Simulation summary

Compound & Symmetry & System & Theory & Remark & Result \\
\hline
Rb2SiTeSe2 & C2/m & - & r2SCAN+rVV10 shifted to the HSE06 gap & - & RI (long-wavelength limit) 2.09; optical dielectric constant 4.38; index of refraction n for 589 nm light 2.20; long-wavelength birefringence 0.203; birefringence (λ = 589 nm) 0.273; direct absorption onset at α = 1 μm⁻¹ 3.02 eV \\
CuAl6 & I4/mmm & -0.75% biaxial strain in the (001) plane & r²SCAN & - & calculated band gap 0.00 eV \\
BaRhO3 & P63/mmc & - & r²SCAN & - & rhodium site moment 0.23 μ_B; oxygen site moment 0.07 μ_B \\
BaLa2Mn4As4O2 & I4/mmm & - & r²SCAN & - & volume 20.8 Å³ per atom \\
SrAgAu2Al2 & P-3m1 & - & r²SCAN & - & bulk modulus K 75 GPa \\
Gd3O4 & C2/m & - & r²SCAN & the magnetic order is undecided & maximum magnetic moment on an individual atom 7.00 μ_B; magnetization 0.15 T; spin polarization ratio at the Fermi energy (absolute value) 28 %; lowest energy among non-FM spin configurations, referenced to FM -6 meV per magnetic atom \\
NbNi2 & P63/mmc & (10-10) slab, 12.3 Å film & r²SCAN & - & E_vac − E_F 4.25 eV \\
Ca2TaMoO6 & P21/c & - & r2SCAN+U & - & phonon free energy at 50 K 63 meV per atom; phonon free energy at 100 K 62 meV per atom; phonon free energy at 200 K 53 meV per atom; phonon free energy at 298 K 36 meV per atom; phonon free energy at 600 K -52 meV per atom; phonon free energy at 1000 K -224 meV per atom \\
MnPdGe2 & Pmc21 & - & r²SCAN & - & magnetization M 0.00 μB per atom \\
I4/mcm Cr5B3(001) on R-3m Bi(0001) & - & - & r2SCAN+rVV10 & - & work of separation 2.45 J/m²; shortest nearest-neighbor distance across the interface 2.65 Å; work function of Cr5B3 minus that of Bi 0.33 eV \\
SrRu2C2 & Fddd & - & r²SCAN & - & ε′(633 nm) 11; imaginary part of the dielectric function at 633 nm 19 \\
a-HfO2-Ta2O5-Al2O3 (molar ratio 71.8:17.3:10.9) & - & - & r2SCAN+rVV10 & a learned potential made the glass & gravimetric density 8.240 g/cc; elastic modulus 137.895 GPa; mean cationic coordination number ⟨CN⟩ 5.974; average bond length 2.035 Å; energy of formation -3.445 eV atom⁻¹ \\
Zr2RhGa & P21/m & - & r²SCAN & - & imaginary part of the dielectric constant due to interband transitions at 3 eV 14; imaginary part of the dielectric constant due to interband transitions at 5 eV 10 \\
NaGaAs & C2/m & -3% biaxial strain in the (001) plane, other dimensions held & PBEsol & - & lowest q = 0 optical phonon frequency ν_opt (minus sign if imaginary) 73.44 cm^-1 \\
Ga2GeTe & I-42d & - & r2SCAN+rVV10 and r2SCAN & - & maximum longitudinal piezoelectric coefficient e_33* 0.39 C/m2; piezoelectric coefficient d_33 maximized over crystal orientation 4.6 pC/N; largest shear piezoelectric modulus d 8.5 pC/N; magnitude of d_h 0.0 pC/N; maximum longitudinal piezoelectric voltage coefficient 31.5 mV m/N; (k_t²)_max 0.9 % \\
Ta6MnSn2 & P-62m & - & r²SCAN & - & ratio of absorption cross-section to particle volume for a small sphere suspended in water at wavelengths of 400 to 700 nm 12 μm²/μm³; ratio of absorption cross-section to particle volume for a small sphere suspended in water at wavelengths of 700 to 1350 nm 4.2 μm²/μm³ \\
lanthanum disulfide (LaS2) & Pnma & - & r2SCAN + SOC & The undoped crystal's own electrons and holes change the coefficient by 10 μV/K or more up to 10¹⁸ per cm³ at 900 K, and the second set's often at heavier doping and lower temperature too. Those values hang on the gap, and on giving electrons and holes the same relaxation time. r2SCAN usually makes a gap too narrow. HSE06 gives these bands a gap of 1.30 eV & ratio of electrical conductivity to relaxation time at 600 K without doping 0.00099 ×10¹⁸ per Ω m s; ratio of electrical conductivity to relaxation time at 900 K without doping 0.032 ×10¹⁸ per Ω m s \\
CsRb2OsBr8 & P-1 & - & r2SCAN+rVV10 & - & calculated SOC-corrected band gap 0.00 eV \\
La4SiSbN & Cmcm & - & r2SCAN+rVV10 & - & magnetization 0.074 T; spin polarisation at the Fermi level 43 % \\
BaCl2F8 & I-4 & - & r²SCAN & - & mean net atomic charge of Ba from Bader analysis 1.79 e; mean net atomic charge of Cl from Bader analysis 1.25 e; mean net atomic charge of F from Bader analysis -0.54 e \\
Hg3TeSe2 & Cc & electrons in the conduction band & HSE06 + SOC & - & S (900 K, doping 1e+18 cm⁻³) -59 uV/K; S (900 K, doping 1e+19 cm⁻³) -83 uV/K \\
Th2N2S & P-3m1 & - & r²SCAN & - & electron effective mass for density of states calculations 0.72 m0; conduction-band effective DOS at 300 K 1.5e+19 cm⁻³; energy distance from the lowest conduction band to the next 1.54 eV; effective mass of a hole (m*_h) 1.0 m0; density-of-states mass m_d* for holes 2.7 m0; effective density of states at the valence band edge at 300 K 1.1e+20 cm⁻³ \\
CsSbH2Cl8 & P-1 & Cl vacancy, site 2i at 0.45 0.22 0.11, in equilibrium with the phases into which the crystal would decompose & r2SCAN+rVV10 with HSE06 band edges & - & formation energy E_f of the defect with charge +1 for a Fermi level at the top of the valence band -1.20 eV; formation energy E_f of the defect with charge -1 for a Fermi level at the top of the valence band 3.41 eV; formation energy E_f of the defect with charge -2 for a Fermi level at the top of the valence band 6.94 eV; formation energy E_f of the defect with charge -3 for a Fermi level at the top of the valence band 10.76 eV \\
Na2BeB2O5 & C2/c & native oxygen interstitial & DD-RSH-CAM & further charges may be stable & ε(+/0) − E_v 2.48 eV; donor ionization energy (+/0) 7.16 eV; ε(0/2-) − E_v 5.22 eV; E_c − ε(0/2-) 4.42 eV \\
SrLa3MgAlO8 & Amm2 & - & r²SCAN & - & pressure dependence ∂ν_i/∂P of the highest-frequency vibration 6.1 cm-1/GPa; −d ln ω_max/d ln V 1.28; minimum mode Grüneisen parameter γ_min (ω ≥ 50 cm-1) 0.86; bulk modulus (K) 153 GPa \\
Ru2MnGa & P4/mmm & - & r²SCAN & - & worst-axis ρ_0λ 119 ×10⁻¹⁶ Ω m² \\
Ti2Pt2InBi & I-42d & (110) slab, 4.4 Å film & HISS & - & surface electron affinity χ 3.92 eV \\
Tb4Ni13C4 & Cmmm & - & r²SCAN & - & mean net atomic charge of Tb from Bader analysis 1.59 e; mean net atomic charge of Ni from Bader analysis -0.19 e; mean net atomic charge of C from Bader analysis -0.98 e \\
orthorhombic Sr3GeO (100) on cubic GaAs (110) & - & - & r2SCAN+rVV10 & - & work of separation 1.13 J/m²; shortest nearest-neighbor distance across the interface 2.31 Å; interface dipole potential -2.60 eV \\
PbZn5Se2Te4 & P3m1 & - & PET-OMat-S (machine-learned potential) & - & volume 29.9 Å³ per atom \\
Cd3MgSe2S2 & R3m & 2 + 2 superlattice & PET-MAD-S 1.6 (machine-learned potential) & - & volume 26.4 Å³ per atom \\
Nb2CrMo3 & R-3m & - & HSE06 & - & bulk modulus K 245 GPa \\